First-principles data

compound & symmetry & functional & result \\
\hline
MgAlCrO4 spinel & No. 74 & r²SCAN+U & volume of the conventional unit cell 277.5 Å³; number of atoms in the cell 28 \\
P4 S1 Sc5 & No. 139 & HISS & volume of the conventional unit cell 367.8 Å³; number of formula units Z 2 \\
wurtzite AlN & - & BLYP & volume of the conventional unit cell 43.85 Å³; number of formula units Z 2 \\
covellite CuS & - & r²SCAN & volume of the conventional unit cell 201.1 Å³; number of atoms in the cell 12 \\
Bi3 Ga1 Pd12 & No. 123 & r²SCAN & volume of the conventional unit cell (Z = 1) 265.6 Å³; volume per atom 16.60 Å³ \\
Al3 Ga3 N5 P1 & No. 25 & PBEsol & volume of the conventional unit cell 146.0 Å³; number of formula units Z 1 \\
S2 Se2 Sr5 Te1 & No. 71 & HSE06 & volume of the conventional unit cell 617.6 Å³; number of atoms in the cell 20 \\
Bi1 O2 Sc1 Te1 & No. 107 & MACE-MPA-0+D3(BJ) (machine-learned potential) & volume of the conventional unit cell 179.2 Å³; number of formula units Z 2 \\